crystal	space group	functional	result	expt.
Pd-Zn compound Pd3Zn8	C2/m	r²SCAN	perceptual lightness L* 82; a* 2; yellowness (b*) 6; C* (CIELAB color) 7	-
lead lutetium copper selenide PbLuCuSe3	Cmcm	r²SCAN	convex hull distance ΔE_hull 0.0 meV per atom; crystal binding energy relative to isolated atoms 4.24 eV/atom; density ρ 8.02 g/cm3; ΔEf with SOC -1.096 eV/atom	PbLuCuSe3 (orthorhombic): density = 8.09 g/cm³ (calculated from X-ray cell)
B2Mn2Si	Cmmm	r²SCAN	largest sphere-integrated spin magnetic moment 2.34 Bohr magnetons	-
scandium sesquitelluride (Sc2Te3)	R-3	r²SCAN+rVV10	effective mass of electrons in the (001) plane 0.74 m₀; conduction-band effective mass along c 4.6 m₀	-
Ca-Ag-Sn compound CaAg2Sn2	C2/m	r²SCAN	E_form -0.30 eV/atom	-
ordered Hf0.5Ti0.5B2	Immm	r²SCAN	unscreened plasma frequency 4.17 eV; rms electron group velocity at EF 7.62 ×10⁵ m/s; resistivity–mean free path product (ρλ) 22.4 ×10⁻¹⁶ Ω m²; minimum plasma frequency 4.06 eV; largest intraband plasma frequency 4.27 eV; electrical resistivity times electron mean free path (ρ·λ) for transport along the best axis 21.4 ×10⁻¹⁶ Ω m²	-
BaGeS4Zn	I222	r²SCAN	density ρ 3.70 g/cm3; E_hull (compound itself excluded from the hull) 9 meV per atom; crystal binding energy relative to isolated atoms 3.97 eV/atom	-
Y-Pd-Au compound YPdAu4	R3m	SCAN	average DOS within approximately ±0.2 eV of the Fermi level 0.461 states/eV per atom	-